Computed values

1. La2Ni2Zn3Al (Cm): r2SCAN shortest Ni–Al distance 2.49 angstrom, shortest Ni–Zn distance 2.52 angstrom, shortest La–Ni distance 2.58 angstrom
2. CrPd3Au (C2/c): r2SCAN shortest Cr–Pd distance 2.76 angstrom, Pd–Pd nearest-neighbor distance 2.77 angstrom, shortest Pd–Au distance 2.78 angstrom